[DFT-r2SCAN] Sr₂Co₂N₃ in P4̄m2: conventional cell volume (7 atoms) = 106.9 Å³
[DFT-PBEsol] In₆Se₇ in P2₁/m: conventional cell volume = 653.8 Å³, number of atoms in the cell = 26
[rigid-ion Morse (force field)] Zn₃SiO₅ in P4/nmm: conventional cell volume = 186.7 Å³, number of atoms in the cell = 18
[DFT-r2SCAN] NaLi₂RhF₆ in R3: conventional cell volume (hexagonal axes) = 334.5 Å³, number of formula units Z = 3
[PET-MAD-S 1.6+D3(BJ) (machine-learned potential)] In₈P₃Sb₅ in Cm: conventional cell volume = 983.8 Å³, number of formula units Z = 2
[DFT-PBEsol] willemite-II Si3N4 in I-43d: conventional cell volume (Z = 4) = 269.2 Å³, volume per atom = 9.614 Å³
[DFT-PBEsol] PbCdS₂ in R3̄m: conventional cell volume (hexagonal axes, 12 atoms) = 270.8 Å³
[DFT-PBE] Zn3As2P4 in P-43m: conventional cell volume (Z = 1) = 188.1 Å³
[r²SCAN+U+rVV10] Cs2VBr5 in I4mm: conventional cell volume = 607.7 Å³, number of formula units Z = 2
[r²SCAN+D3(BJ)] wurtzite AlAs: conventional cell volume = 90.31 Å³, number of atoms in the cell = 4
[DFT-r2SCAN] ZnAl₂O₄ spinel: conventional cell volume = 527.6 Å³, number of atoms in the cell = 56
[DFT (LDA)] Zn₃S₂Se in I4̄m2: conventional cell volume = 236.4 Å³, number of atoms in the cell = 12
[DFT-PBEsol] YTaSi₂ in Pmc2₁: conventional cell volume = 139.3 Å³, number of atoms in the cell = 8, volume per atom = 17.42 Å³
[r²SCAN+D3(BJ)-ATM] Ba3SrTa2O9 in P-3m1: conventional cell volume = 231.1 Å³, number of formula units Z = 1
[DFT-r2SCAN] KLiSiS₃ in P2₁/c: conventional cell volume = 598.8 Å³, number of atoms in the cell = 24
[DFT-r2SCAN] Sr₃Mg₂Cd₂La in I4mm: conventional cell volume (Z = 4) = 1076 Å³